DFT results

Ca2MgTcO6 (space group P21/c) / DFT (r2SCAN) / mean Ca Bader volume: 11.4 Å³ / mean Mg Bader volume: 4.5 Å³ / mean Tc Bader volume: 8.7 Å³ / mean O Bader volume: 13.0 Å³
YGa2Sb (space group P4/mmm) / hybrid DFT (HSE06) / calculated band gap Eg: 0.0 eV